Sc2BaS2Se2 in Cccm by PBEsol => unit cell volume (Z = 4) 808.8 Å³
Os3ReSm2 in P63/mmc by PBE => unit cell volume (Z = 2) 225.1 Å³, volume per atom 18.76 Å³
La2Al3Si in Pmm2 by r²SCAN => cell volume 146.3 Å³, number of atoms in the cell 6
Ni4Mn4Pd4CoFe3 in P2/m by PBEsol (remark: doubtful) => cell volume (16 atoms) 191.4 Å³